PBEsol+DMFT gives NiWP2 (space group P63/mmc) an electronic heat capacity coefficient γ of 2.456 mJ/(mol K²). PBEsol+DMFT predicts that Nb6CuP2 (space group P-62m) has an electronic heat capacity coefficient γ of 21.258 mJ/(mol K²). PBEsol+DMFT predicts that Ti6Al2O(0001) surface (space group #164) (4.6 Å film) has an electronic heat capacity coefficient γ of 46.026 mJ/(mol K²). PBEsol+DMFT predicts that Ti2Pd2Sn (space group #166) has an electronic heat capacity coefficient γ of 22.410 mJ/(mol K²). PBEsol+DMFT gives L12 PtPd3 (space group #221) an electronic heat capacity coefficient γ of 17.008 mJ/(mol K²). PBEsol+DMFT predicts that VRuIrPt (space group Pmmm) (on the lattice of VFeIrPt) has an electronic heat capacity coefficient γ of 5.500 mJ/(mol K²). PBEsol+DMFT predicts that TiCrAlC(11-20) surface (space group #187) (4.4 Å film) has an electronic heat capacity coefficient γ of 6.584 mJ/(mol K²). PBEsol+DMFT gives 1T-niobium disulfide (NbS2) an electronic heat capacity coefficient γ of 4.416 mJ/(mol K²). In experiments on NbS2 (phase not stated), the Sommerfeld coefficient is 10.71 mJ/(mol K²). PBEsol+DMFT gives La2Ni17 (space group #166) (on the lattice of La2Fe17) an electronic heat capacity coefficient γ of 225.9 mJ/(mol K²). PBEsol+DMFT gives Rh2PtAl (space group #123) an electronic heat capacity coefficient γ of 7.280 mJ/(mol K²). PBEsol+DMFT gives NbAuB (space group #189) (on the lattice of NbNiB) an electronic heat capacity coefficient γ of 3.369 mJ/(mol K²). PBEsol+DMFT gives the (110) surface of TiFe2Ga (space group Fm-3m) (8.1 Å film) an electronic heat capacity coefficient γ of 35.472 mJ/(mol K²). PBEsol+DMFT predicts that vanadium pentasulfide (V2S5) (space group #11) (+0.5% uniaxial strain along [010]) has an electronic heat capacity coefficient γ of 1.386 mJ/(mol K²). PBEsol+DMFT gives CrIr3 (space group #221) (+1% uniaxial strain along [111]) an electronic heat capacity coefficient γ of 18.412 mJ/(mol K²). PBEsol+DMFT predicts that Ni4Au (space group #166) has an electronic heat capacity coefficient γ of 133.65 mJ/(mol K²). PBEsol+DMFT gives TaCo2Al(110) surface (space group #225) (8.3 Å film) an electronic heat capacity coefficient γ of 14.832 mJ/(mol K²). PBEsol+DMFT gives VRh (space group #51) an electronic heat capacity coefficient γ of 9.010 mJ/(mol K²). PBEsol+DMFT gives Mo3Pb (space group #223) an electronic heat capacity coefficient γ of 7.160 mJ/(mol K²). PBEsol+DMFT gives TiCuAl3 (space group #107) an electronic heat capacity coefficient γ of 4.415 mJ/(mol K²). PBEsol+DMFT predicts that TiSnTe4 (space group P3m1) (-1.5% biaxial strain in the (0001) plane) has an electronic heat capacity coefficient γ of 6.216 mJ/(mol K²). PBEsol+DMFT predicts that TaCo2Al5 (space group I4/mmm) (at 6 GPa) has an electronic heat capacity coefficient γ of 3.120 mJ/(mol K²). PBEsol+DMFT gives Ti8V3CrIr4 (space group #221) an electronic heat capacity coefficient γ of 114.50 mJ/(mol K²). PBEsol+DMFT predicts that CrV2WN4 (space group #187) has an electronic heat capacity coefficient γ of 16.720 mJ/(mol K²). PBEsol+DMFT gives AgCuO2 (space group #12) an electronic heat capacity coefficient γ of 8.600 mJ/(mol K²).